{"compound": "NbSnS2Se2", "space_group": "P-6m2", "system": "pressurized to 2 GPa", "method": "PBEsol+DMFT", "electronic specific-heat coefficient γ [mJ/(mol K²)]": 8.256}
{"compound": "LaNi2Ge", "space_group": "P6_3/mmc", "method": "DFT-r2SCAN", "convex hull distance ΔE_hull [meV per atom]": 34, "atomization energy per atom [eV atom⁻¹]": 4.84, "total DOS at the Fermi energy [per eV per atom]": 0.63, "bare linear specific-heat coefficient γ_b [mJ/(mol K²)]": 5.92, "ρ [g cm⁻³]": 7.56}
{"compound": "NbV2C", "space_group": "Cmcm", "method": "DFT-r2SCAN", "convex hull distance ΔE_hull [meV per atom]": 27, "atomization energy per atom [eV atom⁻¹]": 6.27, "total DOS at the Fermi energy [per eV per atom]": 0.43, "bare linear specific-heat coefficient γ_b [mJ/(mol K²)]": 4.04, "ρ [g cm⁻³]": 7.25}
{"compound": "ScCoC2", "space_group": "Amm2", "method": "PBEsol+DMFT", "electronic specific-heat coefficient γ [mJ/(mol K²)]": 4.776}
{"compound": "Fe6Ge5", "space_group": "C2/m", "method": "DFT-r2SCAN", "isochoric heat capacity C_V at T = 50 K [J/(mol K)]": 63, "isochoric heat capacity C_V at T = 100 K [J/(mol K)]": 162, "isochoric heat capacity C_V at T = 200 K [J/(mol K)]": 235, "isochoric heat capacity C_V at T = 298 K [J/(mol K)]": 255, "isochoric heat capacity C_V at T = 600 K [J/(mol K)]": 270, "isochoric heat capacity C_V at T = 1000 K [J/(mol K)]": 273}
{"compound": "ScZn2", "space_group": "Imma", "method": "DFT-r2SCAN", "convex hull distance ΔE_hull [meV per atom]": 0.0, "atomization energy per atom [eV atom⁻¹]": 2.73, "total DOS at the Fermi energy [per eV per atom]": 0.49, "bare linear specific-heat coefficient γ_b [mJ/(mol K²)]": 3.48, "ρ [g cm⁻³]": 5.68}
{"compound": "Ni2AgSn4", "space_group": "R-3m", "method": "PBEsol+DMFT", "electronic specific-heat coefficient γ [mJ/(mol K²)]": 6.769}
{"compound": "Ti2Rh5Ga", "space_group": "Pbam", "method": "DFT-r2SCAN", "convex hull distance ΔE_hull [meV per atom]": 0.0, "atomization energy per atom [eV atom⁻¹]": 5.77, "total DOS at the Fermi energy [per eV per atom]": 0.56, "bare linear specific-heat coefficient γ_b [mJ/(mol K²)]": 10.56, "ρ [g cm⁻³]": 10.11}
{"compound": "TiC", "space_group": "P-6m2", "system": "lattice fixed to that of TiN", "method": "PBEsol+DMFT", "electronic specific-heat coefficient γ [mJ/(mol K²)]": 0.354, "experimental value": "unstrained TiC (B1 (NaCl type), Fm-3m): Sommerfeld coefficient = 0.51 mJ/(mol K²)"}
{"compound": "SrNbV2O8", "space_group": "P-3m1", "method": "r2SCAN+U", "convex hull distance ΔE_hull [meV per atom]": 91, "total DOS at the Fermi energy [per eV per atom]": 0.15, "bare linear specific-heat coefficient γ_b [mJ/(mol K²)]": 4.3, "ρ [g cm⁻³]": 3.74}
{"compound": "La5CoAu2", "space_group": "Pbam", "method": "DFT-r2SCAN", "convex hull distance ΔE_hull [meV per atom]": 9, "atomization energy per atom [eV atom⁻¹]": 4.39, "total DOS at the Fermi energy [per eV per atom]": 1.09, "bare linear specific-heat coefficient γ_b [mJ/(mol K²)]": 20.56, "ρ [g cm⁻³]": 8.18, "formation energy with SOC [eV atom⁻¹]": -0.500}
{"compound": "Au4InGa2", "space_group": "R-3m", "method": "DFT-r2SCAN", "convex hull distance ΔE_hull [meV per atom]": 71, "atomization energy per atom [eV atom⁻¹]": 3.25, "total DOS at the Fermi energy [per eV per atom]": 0.33, "bare linear specific-heat coefficient γ_b [mJ/(mol K²)]": 5.46, "ρ [g cm⁻³]": 12.1, "formation energy with SOC [eV atom⁻¹]": -0.150}
{"compound": "La2IrPd3Ge4", "space_group": "P-4m2", "method": "DFT-r2SCAN", "convex hull distance ΔE_hull [meV per atom]": 28, "atomization energy per atom [eV atom⁻¹]": 5.14, "total DOS at the Fermi energy [per eV per atom]": 0.53, "bare linear specific-heat coefficient γ_b [mJ/(mol K²)]": 12.6, "ρ [g cm⁻³]": 9.32, "formation energy with SOC [eV atom⁻¹]": -0.858}
{"compound": "InAsS", "space_group": "P21/m", "method": "r2SCAN+rVV10", "convex hull distance ΔE_hull [meV per atom]": 47, "atomization energy per atom [eV atom⁻¹]": 3.39, "total DOS at the Fermi energy [per eV per atom]": 0.06, "bare linear specific-heat coefficient γ_b [mJ/(mol K²)]": 0.42, "ρ [g cm⁻³]": 5.65}
{"compound": "Pd7Ag4Au", "space_group": "P-1", "method": "DFT-r2SCAN", "convex hull distance ΔE_hull [meV per atom]": 16, "atomization energy per atom [eV atom⁻¹]": 3.69, "total DOS at the Fermi energy [per eV per atom]": 0.65, "bare linear specific-heat coefficient γ_b [mJ/(mol K²)]": 18.5, "ρ [g cm⁻³]": 11.97, "formation energy with SOC [eV atom⁻¹]": -0.060}
{"compound": "BaNi2Si", "space_group": "Pmmn", "method": "PBEsol+DMFT", "electronic specific-heat coefficient γ [mJ/(mol K²)]": 4.948}